Simulation summary

crystal	symmetry	theory	cell volume (Z = 4) [Å³]
cubic Hf2RhRu	Fm-3m	r²SCAN	272.5